When Ti$_{5}$Te$_{8}$ in C2/m is calculated with r²SCAN, the cell volume V (26 atoms) is 683.5 Å³.
We ran AM05 on monoclinic SnCu$_{2}$S$_{3}$ and found that its cell volume V (Z = 4) is 471.8 Å³.
We ran PBE+D3(BJ) on Ta$_{2}$SSe$_{3}$ in R3m and found that its cell volume V (hexagonal axes) is 743.3 Å³ and its number of formula units Z is 6.
We ran r²SCAN+D3(BJ) on SnLu$_{2}$CaO$_{6}$ in R3 and found that its cell volume V (hexagonal axes, 30 atoms) is 400.3 Å³.
We ran PBEsol on In2SbSe in R-3m and found that its cell volume V (hexagonal axes, Z = 3) is 310.2 Å³ and its volume per atom is 25.85 Å³.
We ran HSE06 on Mn$_{2}$MoSi in C2/m and found that its cell volume V is 93.63 Å³, its number of formula units Z is 2 and its volume per atom is 11.70 Å³.
When L12 AuCu3 in Pm-3m is calculated with PW91, the cell volume V (Z = 1) is 53.93 Å³ and the volume per atom is 13.48 Å³.
We ran r²SCAN on Sn$_{2}$Al$_{3}$PdMg$_{3}$ in P$\bar{6}$2m and found that its cell volume V (Z = 1) is 179.7 Å³ and its volume per atom is 19.97 Å³.
We ran HSE06 on BiCsN in C2/m (remark: doubtful: it relaxed to a cell whose proportions differ from the given one's by over 8%) and found that its cell volume V (Z = 4) is 510.9 Å³ and its volume per atom is 42.58 Å³.
When WFe3Si2 in P4/mmm is calculated with SCAN+rVV10, the cell volume V is 65.34 Å³ and the number of formula units Z is 1.
We ran r²SCAN+rVV10 on C$_{10}$H$_{10}$Cl$_{6}$N$_{2}$Os in Ibam and found that its cell volume V (116 atoms) is 1423 Å³.
When Fe$_{2}$Sb in P4/nmm is calculated with PBE (remark: not the ground state; doubtful), the cell volume V (6 atoms) is 93.78 Å³.